monoclinic ordered In0.75Al0.25N (Cm), nitrogen antisite on the indium site (N_In), 2a position, fractional coordinates 0, 0, 0, equilibrated with the crystal's decomposition phases by r2SCAN with HSE06 band edges (remark: further charges may be stable) -> formation energy with the Fermi level at midgap 4.81 eV
monoclinic LaBiO4 (C2/c), hydrogen interstitial (H_i), at the chemical potentials of the host's decomposition phases by r2SCAN with HSE06 band edges (remark: further charges may be stable) -> formation energy with the Fermi level at midgap -0.49 eV
orthorhombic Cu2CdGeTe2Se2 (Fmm2), lithium dopant on a cadmium site (Li_Cd), in the growth limit that most favours this defect by r2SCAN+rVV10 with HSE06 band edges -> formation energy with the Fermi level at midgap 0.24 eV
hexagonal ordered W0.875Mo0.125Se2 (P-6m2), niobium dopant on a tungsten site (Nb_W), Wyckoff site 3k, x = 0.83, y = 0.17, z = 0.5, growth conditions minimizing the defect formation energy by r2SCAN+rVV10 with HSE06 band edges -> formation energy with the Fermi level at midgap -0.33 eV
CuAlCl4 (P-42c), Si on Al's site, in the growth that favours it most by r2SCAN with HSE06 band edges -> formation energy with the Fermi level at midgap 2.07 eV
orthorhombic BaNdGaO4 (P212121), nitrogen dopant on an oxygen site (N_O), 4a site, fractional coordinates 0.16, 0.75, 0.47, growth limit where the defect forms most readily by r2SCAN with HSE06 band edges -> formation energy with the Fermi level at midgap 1.79 eV
monoclinic Li2SnSe3 (Cc), selenium vacancy (V_Se), 4a site, fractional coordinates 0.12, 0.1, 0.37, growth limit where the defect forms most readily by r2SCAN+rVV10 with HSE06 band edges (remark: further charges may be stable) -> formation energy with the Fermi level at midgap 0.89 eV
tetragonal Ba2InO3F (P4/nmm), hydrogen interstitial (H_i), in the growth limit that most favours this defect by r2SCAN with HSE06 band edges (remark: further charges may be stable) -> formation energy with the Fermi level at midgap 1.05 eV
HfSe3 (P21/m), interstitial H, in the growth that favours it most by r2SCAN+rVV10 with HSE06 band edges -> formation energy with the Fermi level at midgap 1.70 eV
monoclinic Cs3Al2Sb3 (P21/m), tellurium dopant on an antimony site (Te_Sb), Wyckoff site 2e at 0.68, 0.25, 0.27, growth conditions giving the lowest defect formation energy by r2SCAN+rVV10 with HSE06 band edges (remark: further charges may be stable) -> formation energy with the Fermi level at midgap 0.23 eV
La3AlO6 (Cmc21), interstitial Al, in the growth that favours it most by r2SCAN with HSE06 band edges (remark: further charges may be stable) -> formation energy with the Fermi level at midgap 0.43 eV
tetragonal platinum(II) sulfide (PtS) (P42/mmc), arsenic dopant on a sulfur site (As_S), in the growth limit that most favours this defect by r2SCAN with HSE06 band edges -> formation energy with the Fermi level at midgap 0.93 eV
tetragonal ordered Mg0.25Zn0.75Se (I-42m), selenium vacancy (V_Se), in the growth limit that most favours this defect by r2SCAN with HSE06 band edges -> formation energy with the Fermi level at midgap 1.91 eV
cinnabar-type mercury selenide (P3221), arsenic dopant on a selenium site (As_Se), in the growth limit that most favours this defect by r2SCAN+rVV10 with HSE06 band edges (remark: further charges may be stable) -> formation energy with the Fermi level at midgap 0.57 eV
hexagonal cadmium sulfide (CdS) (P63mc), lithium dopant on a cadmium site (Li_Cd), 2b site (1/3, 2/3, 0.83), under the growth conditions most favorable for the defect by r2SCAN+rVV10 with HSE06 band edges -> formation energy with the Fermi level at midgap 0.43 eV
monoclinic yttrium pentaphosphate (YP5O14) (C2/c), chlorine dopant on an oxygen site (Cl_O), at (0.08, 0.07, 0.09), Wyckoff 8f, defect E_form minimized over allowed chemical potentials by r2SCAN with HSE06 band edges -> formation energy with the Fermi level at midgap 1.75 eV